DFT results

FeCo7 (Fm-3m) was studied in r2SCAN, quasi-harmonic to first order, at constant pressure, with the electrons' part, if any, where its r2SCAN isobaric heat capacity at 300 K equals 188.8 J/(mol K).
Within r2SCAN, harmonic, Li3LaS3 (#148) is found to have a high-to-low edge ratio of the lowest-lying vibrational band gap at the r2SCAN level (1 if no gap opens) of 1.1, a zero-point energy (r2SCAN) of 44.3 meV atom⁻¹ and a DFT (r2SCAN) vibrational entropy at T = 298 K of 181.3 J/(mol K).
Within r2SCAN meta-GGA, MgFe2P2 (#139) is found to have a hull distance of 76 meV atom⁻¹, an atomisation energy per atom of 4.01 eV atom⁻¹, an electronic DOS g(E_F) of 0.23 per eV per atom, an unenhanced Sommerfeld coefficient γ of 2.70 mJ/(mol K²) and a crystal density of 5.10 g/cc.
Ba2RhPdIn6 (#71) was studied in r2SCAN meta-GGA, where its hull distance equals 111 meV atom⁻¹, its atomisation energy per atom equals 3.31 eV atom⁻¹, its electronic DOS g(E_F) equals 0.34 per eV per atom, its unenhanced Sommerfeld coefficient γ equals 8.0 mJ/(mol K²) and its crystal density equals 6.92 g/cc.
NaFe3(SO4)2(OH)6 (#5) was studied in r2SCAN+U, where its phonon entropy at 50 K equals 34 J/(mol K), its phonon entropy at 100 K equals 109 J/(mol K), its phonon entropy at 200 K equals 265 J/(mol K), its phonon entropy at 298 K equals 400 J/(mol K), its phonon entropy at 600 K equals 720 J/(mol K) and its phonon entropy at 1000 K equals 1001 J/(mol K).
Ti2Pt3Zn2 (#166) was studied in PBEsol+DMFT, where its linear specific heat coefficient γ equals 10.115 mJ/(mol K²).
ordered Ba0.5Sr0.125Ca0.375 (#31) was studied in r2SCAN meta-GGA, where its hull distance equals 0.0 meV atom⁻¹, its atomisation energy per atom equals 2.04 eV atom⁻¹, its electronic DOS g(E_F) equals 0.40 per eV per atom, its unenhanced Sommerfeld coefficient γ equals 0.94 mJ/(mol K²) and its crystal density equals 2.82 g/cc.
Within r2SCAN meta-GGA, La2Ni4PtAs3 (P-4m2) is found to have a hull distance of 79 meV atom⁻¹, an atomisation energy per atom of 4.91 eV atom⁻¹, an electronic DOS g(E_F) of 0.71 per eV per atom, an unenhanced Sommerfeld coefficient γ of 16.7 mJ/(mol K²), a crystal density of 9.06 g/cc and a formation enthalpy with spin-orbit coupling of -0.825 eV atom⁻¹.
Y5Ti3N8 (#166) (+0.8% uniaxial deformation along [1-100]) was studied in PBEsol+DMFT, where its linear specific heat coefficient γ equals 13.87 mJ/(mol K²).
Li3PaHf2Se6 (C2/m) was studied in r2SCAN meta-GGA, where its hull distance equals 49 meV atom⁻¹, its atomisation energy per atom equals 4.70 eV atom⁻¹, its electronic DOS g(E_F) equals 0.29 per eV per atom, its unenhanced Sommerfeld coefficient γ equals 8.2 mJ/(mol K²), its crystal density equals 7.10 g/cc and its formation enthalpy with spin-orbit coupling equals -1.446 eV atom⁻¹.
Ta2NiIr (I4/mmm) was studied in r2SCAN meta-GGA, where its hull distance equals 104 meV atom⁻¹, its atomisation energy per atom equals 7.34 eV atom⁻¹, its electronic DOS g(E_F) equals 0.63 per eV per atom, its unenhanced Sommerfeld coefficient γ equals 6.00 mJ/(mol K²), its crystal density equals 16.99 g/cc and its formation enthalpy with spin-orbit coupling equals -0.425 eV atom⁻¹.
Pb2CdS3 (#164) (temperature: 600) was studied in self-consistent phonons (a learned potential corrected by r2SCAN, on DFT's structure as the potential relaxed it when warm), where its static frequency of the softest supercell mode at 600 K from SCPH with an r2SCAN-corrected MLIP equals 25 cm⁻¹, its static frequency of the softest cell-doubling mode at 600 K (SCPH, r2SCAN-corrected potential) equals 25 cm⁻¹, its static SCPH frequency of the lowest zone-center optical mode at 600 K using an r2SCAN-corrected MLIP equals 42 cm⁻¹, its anharmonicity measure σ at 600 K from SCPH with an r2SCAN-corrected potential equals 0.48, its vibrational free energy F_vib at T = 600 K (SCPH, r²SCAN-corrected ML potential) equals -214.8 meV atom⁻¹ and its SCPH phonon entropy S_ph(600 K) from an ML potential with an r²SCAN correction equals 355.2 J/(mol K).
Within r2SCAN meta-GGA, olivine lithium tetrabromozincate (Li2ZnBr4) is found to have a phonon entropy at 50 K of 48.3 J/(mol K), a phonon entropy at 100 K of 118.3 J/(mol K), a phonon entropy at 200 K of 218.4 J/(mol K), a phonon entropy at 298 K of 283.5 J/(mol K), a phonon entropy at 600 K of 403.2 J/(mol K) and a phonon entropy at 1000 K of 491.4 J/(mol K).
Pt9Al2Sb (#123) was studied in r2SCAN meta-GGA, where its hull distance equals 28 meV atom⁻¹, its atomisation energy per atom equals 5.62 eV atom⁻¹, its electronic DOS g(E_F) equals 0.44 per eV per atom, its unenhanced Sommerfeld coefficient γ equals 12.6 mJ/(mol K²), its crystal density equals 17.42 g/cc and its formation enthalpy with spin-orbit coupling equals -0.521 eV atom⁻¹.
Within r2SCAN+rVV10, K3Ga2As2 (#71) is found to have a hull distance of 0.0 meV atom⁻¹, an atomisation energy per atom of 2.68 eV atom⁻¹, an electronic DOS g(E_F) of 0.27 per eV per atom, an unenhanced Sommerfeld coefficient γ of 4.41 mJ/(mol K²) and a crystal density of 3.33 g/cc.
Within r2SCAN meta-GGA, CaLa3Rh4O12 (#6) is found to have a hull distance of 5 meV atom⁻¹, an atomisation energy per atom of 5.75 eV atom⁻¹, an electronic DOS g(E_F) of 0.35 per eV per atom, an unenhanced Sommerfeld coefficient γ of 16.6 mJ/(mol K²) and a crystal density of 7.20 g/cc.